Q: What does r2SCAN+rVV10 with HSE06 band edges give for a bilayer with PtTeSe on top of HfS2?
A: The band offset CBM(top layer) − CBM(bottom layer) is 0.317 eV.

Q: What does r2SCAN+rVV10 with HSE06 band edges give for a bilayer with YOBr on top of In2Se3-down?
A: The band offset CBM(top layer) − CBM(bottom layer) is 1.84 eV.

Task: estimate the r2SCAN+rVV10 with HSE06 band edges result for a bilayer with ZrSe3 on top of WSi2N4.
Answer: band offset CBM(top layer) − CBM(bottom layer) -1.601 eV

Q: What does r2SCAN+rVV10 with HSE06 band edges give for a bilayer with GeH on top of GaSe?
A: The band offset CBM(top layer) − CBM(bottom layer) is 0.189 eV.

Task: estimate the r2SCAN+rVV10 with HSE06 band edges result for PtSeS on PtTeS.
Answer: band offset CBM(top layer) − CBM(bottom layer) 0.595 eV

Q: What does r2SCAN+rVV10 with HSE06 band edges give for PtTeS on Mo0.25W0.75Te2 (remark: unreliable, as it has next to no gap)?
A: The band offset CBM(top layer) − CBM(bottom layer) is -1.13 eV.

Task: estimate the r2SCAN+rVV10 with HSE06 band edges result for a bilayer with ZrSe2 on top of WS2.
Answer: band offset CBM(top layer) − CBM(bottom layer) -1.09 eV

Task: estimate the r2SCAN+rVV10 with HSE06 band edges result for a bilayer with GaSe on top of HfS2.
Answer: band offset CBM(top layer) − CBM(bottom layer) 1.51 eV